Computed values

- K₂AlF₅·H₂O in Cmcm: r2SCAN meta-GGA optical permittivity ε_opt 1.96, ε_0 − ε_∞ 3.96, refraction index 1.40, Δn 0.012, reflectivity below the band gap 0.028, optical polarizability 7.83 Å³ per formula unit
- Sr₂La₂Cr₃MoO₁₂ in C2/m: r²SCAN+U and HSE06 optical permittivity ε_opt 5.06, ε_0 − ε_∞ 17.9, refraction index 2.25, Δn 0.057, reflectivity below the band gap 0.148, optical polarizability 32.7 Å³ per formula unit
- cadmium bromide (CdBr₂) in R-3m: r²SCAN and r²SCAN+rVV10 optical permittivity ε_opt 3.85, ε_0 − ε_∞ 3.62, refraction index 1.96, Δn 0.156, reflectivity below the band gap 0.106, optical polarizability 10.0 Å³ per formula unit
- Pb₄O₂(SO₄)(OH)₂ in P-1: r²SCAN and r²SCAN+rVV10 optical permittivity ε_opt 4.04, ε_0 − ε_∞ 11.9, refraction index 2.01, Δn 0.127, reflectivity below the band gap 0.113, optical polarizability 27.3 Å³ per formula unit; vs lab value: refractive index = 2.1 (powder)
- Na2AuBi in Cmcm: r²SCAN and r²SCAN+rVV10 optical permittivity ε_opt 18.2, ε_0 − ε_∞ 7.91, refraction index 4.27, Δn 2.369, reflectivity below the band gap 0.385, optical polarizability 21.1 Å³ per formula unit
- Cd4TeSeS2 in I-42m: HSE06 hybrid DFT optical permittivity ε_opt 5.94, refraction index 2.44, Δn 0.006, reflectivity below the band gap 0.175, optical polarizability 33.3 Å³ per formula unit
- AgSnF₆ in P-1: PBEsol+U optical permittivity ε_opt 2.80, ε_0 − ε_∞ 3.30, refraction index 1.67, Δn 0.227, reflectivity below the band gap 0.064, optical polarizability 10.8 Å³ per formula unit
- orthorhombic silicon diphosphide in Pbam: HSE06 hybrid DFT optical permittivity ε_opt 8.17, refraction index 2.86, Δn 0.513, reflectivity below the band gap 0.232, optical polarizability 10.4 Å³ per formula unit